Simulation summary

Compound  Space group  Method  Remark  Total spin moment per formula unit [μB]
YSb4Te2  R-3m  r2SCAN+D4  -  0.00
monoclinic SiSeS  C2/m  r2SCAN+rVV10  -  0.00
orthorhombic TiFeB2  Pmn21  r2SCAN meta-GGA  not the ground state  1.89
cubic ZrMn4Al  F-43m  r2SCAN meta-GGA  -  0.00
tetrataenite (NiFe)  -  r2SCAN meta-GGA  -  3.52
cubic Pd6Tl2B  Fm-3m  r2SCAN meta-GGA  -  0.00
tetragonal Pd2RhO6  P42/mnm  r2SCAN meta-GGA  -  1.62
orthorhombic LaLuSe3  Cmcm  r2SCAN+rVV10  -  0.00
triclinic K2AgS8O26  P-1  r2SCAN meta-GGA  -  1.00
monoclinic CsSc10Te12  P2/m  r2SCAN+rVV10  -  0.00
La3IrSi2  Pnma  r2SCAN meta-GGA  -  0.00
orthorhombic lithium titanosilicate  Pmn21  r2SCAN meta-GGA  -  0.00
orthorhombic U4CoPt3Sn2  Amm2  rVV10  doubtful; another spin order may be lower  7.70
monoclinic Gd3RbTl2S6  C2/m  PBEsol+U+SOC  another spin order may be lower  20.87
cubic RaSrCaFeS6  F-43m  DFT (PBEsol)  another spin order may be lower  2.97
orthorhombic CuMg14AlO16  Pmmm  HSE06 hybrid DFT  -  0.00
triclinic Zn3AsTe2  P1  r2SCAN+rVV10  -  0.00
monoclinic LiLuMo2O8  P2  r2SCAN meta-GGA  -  0.00
tetragonal MnFePtNi3  P4mm  SOGGA  another spin order may be lower  8.20
rutile molybdenum(IV) oxide  P42/mnm  DFT (PBEsol)  -  1.85
trigonal La2PI2  P-3m1  r2SCAN+rVV10  -  0.00
hexagonal ScMnPb  P63/mmc  PBEsol+SOC  another spin order may be lower  2.86
monoclinic Sn9Si16O30S20  C2  r2SCAN+rVV10  -  0.00
monoclinic Mo3N4  C2/m  r2SCAN+rVV10  -  0.00
orthorhombic KSr2BiO5  Immm  r2SCAN meta-GGA  -  0.00
GeCl4  P-43m  rev-vdW-DF2  -  0.00
monoclinic Sr16BiSc15O40  Cm  r2SCAN meta-GGA  -  0.00
hexagonal NaPb2  P6/mmm  r2SCAN meta-GGA  -  0.00
tetragonal LuCuOTe  P4/nmm  r2SCAN+rVV10  -  0.00
EuCdZnP2  P3m1  r2SCAN meta-GGA  another spin order may be lower  7.0
cubic URe3C  Pm-3m  r2SCAN meta-GGA  -  0.00
tetragonal K2TiCl5  P4/mmm  DFT (PBEsol)  another spin order may be lower  1.00